First-principles data

[r2SCAN with HSE06 band edges] Sr2GeO4 [P21/c], Cl on O's site, site 4e at 0.14 0.17 0.14, in the growth that favours it most: formation energy with Fermi level at valence band top (charge +1) = -1.51 eV, formation energy with Fermi level at valence band top (charge -1) = 7.20 eV
[HSE06] BaVAs2O8 [C2/m], -0.5% biaxial strain in the (001) plane: largest spin moment on one atom = 0.984 μB
[r2SCAN] Y2Co4SiGe [Amm2], 1 + 1 superlattice: density of states within about 0.4 eV of the Fermi level = 0.561 states/eV per atom, spin polarisation near the Fermi level = -18.10 %, largest spin moment on one atom = 1.349 μB
[MACE-MPA-0 (machine-learned potential)] Ni₇PdIn₄ [P6̄m2]: formation energy = -0.1 eV per atom
[r2SCAN] Ti5S2 [C2/c] (remark: metallic, and in good metals electrons carry most of the heat): bulk over shear modulus = 2.39, longitudinal sound speed = 6.89 km/s, transverse sound speed = 3.57 km/s, mean sound speed = 4.00 km/s, Debye temperature = 480 K, minimum lattice thermal conductivity = 1.3 W/(m K)
[r2SCAN] Sr₅Ge₃ [I4/mcm]: transmittance of daylight through a film 10 nm thick = 25 %, plasmonic quality −ε1/ε2 at 250 nm = 0.13, reflectance at 250 nm = 36 %, contrast of the reflectance between polarisations at 250 nm = 3 points
[r2SCAN] Na₃MgHP₂O₈ [P1̄]: elastic constant (C11) = 133 GPa, elastic constant (C12) = 52.3 GPa, elastic constant (C13) = 52.7 GPa, elastic constant (C22) = 154 GPa, elastic constant (C23) = 36.4 GPa, elastic constant (C33) = 150 GPa
[HSE06] Li₄RuH₆ [R3̄c], neutral H vacancy defect, 44 atoms/cell: mean outward shift of the defect site's first shell of neighbours = -0.007 Å, largest shift of a host atom = 0.140 Å
[HSE06] SrCa3Hf4O12 [Pm]: computed band gap = 6.1 eV
[r2SCAN shifted to the HSE06 gap with spin–orbit coupling] Rb₂Tl₂PbCl₆ [C2/m]: refractive index at long wavelengths = 1.87, electronic permittivity = 3.48, refractive index at 589 nm = 1.94, birefringence at long wavelengths = 0.038, birefringence at 589 nm = 0.056, Abbe number = 16
[r2SCAN] Y₄Cu₃Sb₈ [I4̄2m]: states at Fermi level with spin-orbit coupling = 0.26 per eV per atom
[r2SCAN+U] KBa2Cr2F11 [I4/mmm]: distance to the next valence band of its spin = 0.00 eV